Calculated properties

PdAu2Zn5 (I4/mmm) by r2SCAN => dNN(Pd–Zn) 2.64 angstrom, dNN(Zn–Zn) 2.64 angstrom, dNN(Au–Zn) 2.69 angstrom
HfGeS4 (#36) by r²SCAN+rVV10 => dNN(S–S) 2.09 angstrom, dNN(Ge–S) 2.32 angstrom, dNN(Hf–S) 2.59 angstrom
CuFeRhO4 (C2221) by r²SCAN+U => dNN(Cu–O) 1.96 angstrom, dNN(Fe–O) 2.02 angstrom, dNN(Rh–O) 2.04 angstrom
C8H20BiCuI5N (#2) by r²SCAN+rVV10 => dNN(H–C) 1.09 angstrom, dNN(N–C) 1.52 angstrom, dNN(Cu–I) 2.61 angstrom, dNN(Bi–I) 2.90 angstrom, dNN(H–I) 2.98 angstrom